Simulation summary

MnFeRh4Ga2 (P4/mmm) was studied in r²SCAN+SOC, where its κ (magnetic hardness) equals 0.34 and its spin magnetization μ₀M equals 0.98 T.